Simulation summary

r2SCAN meta-GGA run on SrNbO₃ (Cmcm) finished: ħω_p = 3.62 eV, root-mean-square Fermi velocity = 5.73 ×10⁵ m/s, ρλ = 23.5 ×10⁻¹⁶ Ω m², minimum plasma frequency = 0.81 eV, maximum plasma energy ħω_p = 5.09 eV, resistivity scaling figure of merit ρλ for the best axis = 13.1 ×10⁻¹⁶ Ω m²
HSE06 + spin-orbit coupling run on orthorhombic perovskite bismuth indate (Pna2₁), holes in the valence band finished: thermopower at 900 K for a doping level of 1e+18 cm⁻³ = 840 uV/K, thermopower at 900 K for a doping level of 1e+19 cm⁻³ = 642 uV/K, thermopower at 900 K for a doping level of 1e+20 cm⁻³ = 443 uV/K, thermopower at 900 K for a doping level of 1e+21 cm⁻³ = 243 uV/K
r2SCAN+rVV10 run on a-C₇₂H₂₈ (2.044 g/cm3) (remark: a learned potential made the glass) finished: harmonic lattice specific heat CV at 100 K = 0.177 J/(g K), harmonic lattice specific heat CV at 150 K = 0.342 J/(g K), harmonic lattice specific heat CV at 200 K = 0.521 J/(g K), harmonic lattice specific heat CV at 250 K = 0.705 J/(g K), harmonic lattice specific heat CV at 300 K = 0.888 J/(g K), harmonic lattice specific heat CV at 400 K = 1.22 J/(g K)
r2SCAN meta-GGA run on CaBi₂SnO₆ (R3) finished: energy above the hull (EAH) = 39 meV per atom, crystal binding energy relative to isolated atoms = 4.55 eV atom⁻¹, ρ_calc = 7.53 g cm⁻³, ΔEf with SOC = -1.758 eV atom⁻¹
rVV10 run on Zr₂TiSe₃Te₃ (Cm), 2D sheet, 1 ML finished: E_vac − EF = 5.11 eV
r2SCAN+rVV10 run on Y2NbS5 (P1) (remark: the magnetic order is undecided) finished: maximum local moment m_max = 0.66 Bohr magnetons, magnetization = 0.01 T, abs(P(EF)) = 10 %, E(lowest non-FM order) − E(FM) = 0.0 meV per magnetic atom
r2SCAN meta-GGA run on V₂S₃ (vanadium sesquisulfide) (P2₁/m) finished: stiffness matrix element C11 = 128 GPa, stiffness matrix element C12 = 42.3 GPa, stiffness matrix element C13 = 42.2 GPa, stiffness matrix element C22 = 163 GPa, stiffness matrix element C23 = 43.2 GPa, stiffness matrix element C33 = 126 GPa
r2SCAN meta-GGA run on Ca7La (Fm-3m), no spin finished: volume per atom = 42.5 Å3/atom
r2SCAN meta-GGA run on Ba₆PtAg (P3̄1c) finished: maximum local moment m_max = 0.03 Bohr magnetons, magnetization = 0.01 T, abs(P(EF)) = 2 %
r2SCAN+rVV10 with HSE06 band edges run on tetragonal YPO₄ (100)/rhombohedral RbHoS₂ (0001) interface (remark: 4f levels left out) finished: hole barrier from YPO₄ into RbHoS₂ = -6.27 eV, electron barrier from RbHoS₂ into YPO₄ = -1.55 eV
r2SCAN+rVV10 run on PdBi₄ (P4/nbm) finished: Pd 4d projected DOS at the Fermi level (states/eV per Pd atom) = 0.21, Bi 6s projected DOS at the Fermi level (states/eV per Bi atom) = 0.041, Bi 6p projected DOS at the Fermi level (states/eV per Bi atom) = 0.42
r2SCAN meta-GGA run on Cu₃Se₂ (R3m) finished: ρλ product along the least favorable axis = 16.9 ×10⁻¹⁶ Ω m²
r2SCAN meta-GGA run on Zr₃Ni₂₀B₆ (Fm3̄m) finished: bare Drude plasma energy = 2.55 eV, fraction of incident sunlight absorbed by an opaque specimen = 42 %, luminous transmittance of a 10 nm thick film = 21 %, absorptive part ε2 of the interband dielectric function averaged from 800 to 2500 nm = 40
DFT (PBEsol) run on MoNi2, (001) film, about 8 Å thick ({0001} on the underlying hexagonal axes), with Pd for the outermost Ni finished: mean nearest-neighbour (NN) spacing = 2.520 Å, geometric thickness (center to center of the outermost atoms) = 6.632 Å, first-neighbor distance from a substitutional site to the film's host atoms = 2.553 Å
r2SCAN meta-GGA run on RhZnIn (Cmcm) finished: occupation n_4d per Rh atom = 8.6, barycentre of the filled part of the Rh 4d band referenced to the Fermi energy = -2.31 eV, occupation n_3d per Zn atom = 10, barycentre of the filled part of the Zn 3d band referenced to the Fermi energy = -7.41 eV, occupation n_5s per In atom = 1.2, barycentre of the filled part of the In 5s band referenced to the Fermi energy = -5.93 eV
DFT (PBEsol) run on Al2B2NAs3 (Amm2) (remark: without LO-TO splitting) finished: highest phonon wavenumber at q = 0 (without LO–TO splitting) = 664 cm^-1
r2SCAN meta-GGA run on Co₃Pd (P6₃/mmc), (0001)-layered antiferromagnetic order finished: net spin moment = 0.00 μ_B/atom
r2SCAN meta-GGA run on VCoAl (Cmcm) finished: ⟨V_Bader⟩(V) = 11.4 Å^3, ⟨V_Bader⟩(Co) = 18.0 Å^3, ⟨V_Bader⟩(Al) = 6.8 Å^3
HSE03 run on Ag2ZnAlTe4 (C2) finished: calculated Eg = 0.00 eV
r2SCAN+D3(BJ)+SOC run on TaNb3C2Se4 (Cm) finished: density of states N(E) averaged over approximately EF ± 0.4 eV = 0.224 states/eV per atom
r2SCAN meta-GGA run on SrMg₂ZnGa (I4mm) finished: mean net atomic charge of Sr from Bader analysis = 1.35 e, mean net atomic charge of Mg from Bader analysis = 1.28 e, mean net atomic charge of Zn from Bader analysis = -1.78 e, mean net atomic charge of Ga from Bader analysis = -2.14 e
r2SCAN meta-GGA run on Mg₂Pt₉Sn (P4/mmm) finished: bulk modulus K = 212 GPa
r2SCAN meta-GGA run on Hf2Zr2Os2PdPtSb4 (C2), (22-1) surface (remark: may be polar) finished: specific surface energy = 1.69 J m-2
DFT (PBEsol) run on NbNi₄Ga (C2/m), ε_biax = +2% in the (010) plane, all other strains zero finished: minimum optical phonon frequency ω_min at the Γ point (imaginary modes negative) = 104.0 cm^-1